trigonal PaRhSbH in P3m1, No. 156
functional: r2SCAN
shortest Rh–H distance: 1.67 Å
shortest Pa–H distance: 2.53 Å
shortest Rh–Sb distance: 2.63 Å

tetragonal HfSiO4 in I41/amd, No. 141, pair made of a hydrogen interstitial defect and silicon-site aluminum
functional: r2SCAN
metastable (0/1-) thermodynamic transition level above the valence band edge: 5.77 eV
metastable (1-/2-) thermodynamic transition level above the valence band edge: 3.00 eV

triclinic Sr3Al3N5(10-1) surface in P-1, No. 2
functional: DD-RSH-CAM, as a correction to r2SCAN+rVV10
remark: about 0.7 eV more on a face of like energy
surface ionisation energy (DD-RSH-CAM): 3.08 eV
E_vac − E_CBM (DD-RSH-CAM): -0.89 eV

CIN in P4/nmm
functional: r2SCAN+D3(BJ)
electron effective mass m*: 1.22 m_e

tetragonal ordered Ba0.25Sr0.75S in P4/mmm, No. 123
functional: r2SCAN+rVV10
shortest Sr–S distance: 2.97 Å
shortest Ba–S distance: 3.06 Å

monoclinic ordered Y2In1.5Ga0.5Se in Pm, No. 6, ε_[010] = +1.6%, uniaxial
functional: PBEsol
D(E) averaged from about 0.2 eV below to about 0.2 eV above E_F: 0.236 states/eV per atom
ΔE vs. the undeformed cell: 1.869 meV/atom
uniaxial stress (tension positive): 1.546 GPa

Sr2FeReO6 in I4/m
functional: r2SCAN
shortest Re–O distance: 1.94 Å
shortest Fe–O distance: 2.02 Å
shortest Sr–O distance: 2.63 Å

orthorhombic SrMgGe in Pnma, No. 62
functional: HSE06+SOC
undoped electrical conductivity over relaxation time at 300 K: 0.0018 ×10¹⁸ per Ω m s
undoped electrical conductivity over relaxation time at 600 K: 0.15 ×10¹⁸ per Ω m s
undoped electrical conductivity over relaxation time at 900 K: 0.94 ×10¹⁸ per Ω m s

orthorhombic BaSi6N8(110) surface in Imm2, No. 44, outermost layer a half layer of Ba, subsurface N, from the bulk band edges
functional: r2SCAN
valence band maximum below the vacuum level: 4.26 eV

orthorhombic BaDy2NiO5(010) surface in Immm, No. 71, outermost layer 2 O, subsurface BaDy2NiO
functional: r2SCAN+U
remark: 4f moments left out
μ_loc (topmost Ni atoms): 1.57 μ_B

Hf2InN in P63/mmc
functional: r2SCAN
number of electrons in occupied 2p states per N atom: 4.0
occupied N 2p band center relative to the Fermi level: -5.99 eV

tetragonal ordered GaSb0.5P0.5 in P-4m2, No. 115, at a temperature of 600 K
functional: r2SCAN+rVV10
frequency at which the normalised accumulated lattice thermal conductivity for 100 nm crystallites reaches 50%: 64 cm⁻¹
frequency at which the normalised accumulated lattice thermal conductivity for 100 nm crystallites reaches 90%: 138 cm⁻¹

tetragonal Na2ReF6 in P42/mnm, No. 136
functional: r2SCAN
Re-projected spin moment magnitude from a calculation with spin-orbit coupling: 1.46 μ_B
spin contribution to the total magnetic moment with SOC: 2.95 μB per formula unit

cubic SnV4S8 in F-43m, No. 216
functional: r2SCAN
electron effective mass m*: 1.30 m_e

orthorhombic Na2NiGaF7 in Imma, No. 74
functional: r2SCAN+U
remark: has imaginary modes
largest imaginary phonon frequency: -33 cm⁻¹
largest phonon frequency in the Brillouin zone: 620 cm⁻¹
highest longitudinal-optic mode frequency at the Brillouin zone centre: 607 cm⁻¹

tetragonal La2CuAg in P4/mmm, No. 123
functional: r2SCAN
remark: metallic, and in good metals electrons carry most of the heat
Pugh's ratio B/G: 3.15
speed of sound (longitudinal): 3.22 km/s
transverse wave speed c_T: 1.52 km/s
Debye-averaged speed of sound: 1.71 km/s
θ_D: 172 K
minimum lattice thermal conductivity: 0.40 W/(m K)